Formula; Symmetry; Functional; Remark; Magnetic moment [μB per formula unit]
RhCu; Pm-3m; DFT (r2SCAN); another spin order may be lower; 1.17
SrCaHf2O6 (strontium calcium hafnium oxide); R3; PBE0; -; 0.00
β-V2O5; P21/m; r2SCAN+rVV10; -; 0.00
BaCaSn2Sb4; Pmc21; DFT (r2SCAN); -; 0.00
intermetallic Pt3Ga; P4/mbm; DFT (r2SCAN); -; 0.00
Na3SrCrW2ReO12; P2/c; r2SCAN+U; -; 0.00
Ti3Si2; P4/mbm; DFT (r2SCAN); -; 0.00
Th3Pt3Sb4; I-43d; r2SCAN+rVV10; -; 0.00
V5SbO15; P4/n; r2SCAN+rVV10; -; 0.00
L12 Fe3Ni; -; revTPSS; -; 8.27
Re2Pt2Se5Te3; P3m1; rVV10; another spin order may be lower; 2.37
C11b Hf2Cu; -; DFT (r2SCAN); -; 0.00